First-principles data

Compound & Symmetry & lab value & Theory & Result \\
\hline
silver sulfide (Ag2S) & P2$_{1}$2$_{1}$2 & Ag2S (α): standard entropy = 144 J/(mol K) (298.15 K) & r2SCAN+rVV10 & S$_{vib}$(50 K) 26.4 J/(mol K); S$_{vib}$(100 K) 57.3 J/(mol K); S$_{vib}$(200 K) 100.2 J/(mol K); S$_{vib}$(298 K) 127.8 J/(mol K); S$_{vib}$(600 K) 178.8 J/(mol K); S$_{vib}$(1000 K) 216.9 J/(mol K) \\
Sc5Sb3S & P63/mcm & - & r2SCAN meta-GGA & cohesive energy (E$_{coh}$) 4.69 eV/atom; density of states at the Fermi energy 0.62 per eV per atom; Sommerfeld parameter γ from the bare DOS at E$_{F}$ 13.14 mJ/(mol K²); crystal density 5.39 g/cm³; E$_{form}$ (SOC) -1.277 eV/atom \\
ScRuSb2 & P4/nmm & - & r2SCAN meta-GGA & energy above the hull (EAH) 122 meV per atom; cohesive energy (E$_{coh}$) 4.42 eV/atom; density of states at the Fermi energy 0.37 per eV per atom; Sommerfeld parameter γ from the bare DOS at E$_{F}$ 3.44 mJ/(mol K²); crystal density 7.67 g/cm³; E$_{form}$ (SOC) -0.566 eV/atom \\
Pd1 Pt1 Ru2 & P4/mmm & - & PBEsol+DMFT & coefficient of the T-linear term in the electronic heat capacity 19.480 mJ/(mol K²) \\
Ce1 Hf3 O8 & P$\bar{1}$ & - & r2SCAN meta-GGA & S$_{vib}$(50 K) 18 J/(mol K); S$_{vib}$(100 K) 64 J/(mol K); S$_{vib}$(200 K) 161 J/(mol K); S$_{vib}$(298 K) 245 J/(mol K); S$_{vib}$(600 K) 427 J/(mol K); S$_{vib}$(1000 K) 574 J/(mol K) \\
SrRhNiSb2 & P4/nmm & - & PBEsol+DMFT & coefficient of the T-linear term in the electronic heat capacity 10.890 mJ/(mol K²) \\
In1 S4 Sb1 & Imma & - & r2SCAN meta-GGA & molar heat capacity at constant volume at 50 K 33.6 J/(mol K); molar heat capacity at constant volume at 100 K 78.6 J/(mol K); molar heat capacity at constant volume at 200 K 123.0 J/(mol K); molar heat capacity at constant volume at 298 K 136.2 J/(mol K); molar heat capacity at constant volume at 600 K 146.4 J/(mol K); molar heat capacity at constant volume at 1000 K 148.2 J/(mol K) \\
H4 Na4 Pd1 Pt1 & P4/mmm & - & r2SCAN meta-GGA & energy above the hull (EAH) 1 meV per atom; cohesive energy (E$_{coh}$) 2.69 eV/atom; density of states at the Fermi energy 0.06 per eV per atom; Sommerfeld parameter γ from the bare DOS at E$_{F}$ 1.4 mJ/(mol K²); crystal density 4.66 g/cm³; E$_{form}$ (SOC) -0.335 eV/atom \\
Ag1 Au1 Ca1 & C2/m & - & r2SCAN meta-GGA & energy above the hull (EAH) 27 meV per atom; cohesive energy (E$_{coh}$) 3.34 eV/atom; density of states at the Fermi energy 0.32 per eV per atom; Sommerfeld parameter γ from the bare DOS at E$_{F}$ 2.25 mJ/(mol K²); crystal density 8.45 g/cm³; E$_{form}$ (SOC) -0.554 eV/atom \\
Nb1 S1 Se1 & P$\bar{3}$m1 & - & r2SCAN+rVV10 & energy above the hull (EAH) 11 meV per atom; cohesive energy (E$_{coh}$) 5.30 eV/atom; density of states at the Fermi energy 0.39 per eV per atom; Sommerfeld parameter γ from the bare DOS at E$_{F}$ 2.73 mJ/(mol K²); crystal density 5.38 g/cm³ \\
Co8 Pd1 & I4/mmm & - & PBEsol+DMFT & coefficient of the T-linear term in the electronic heat capacity 163.80 mJ/(mol K²) \\
Cs2 I4 Nd2 O6 Se1 Te1 & Pm & - & r2SCAN, harmonic, at constant volume & C$_{v}$ (r2SCAN, harmonic, T = 298 K) 346 J/(mol K) \\